Calculated properties

Formula & Symmetry & Method & Result \\
\hline
Tl$_{6}$ReCl$_{12}$ (thallium rhenium chloride) & R$\bar{3}$, No. 148 & r2SCAN+rVV10 & Cl 3p-band center vs. E$_{F}$ (occupied states) -2.67 eV \\
intermetallic CaMgAl & Imma, No. 74 & r2SCAN+rVV10 & ΔH$_{f}$ -0.2 eV per atom \\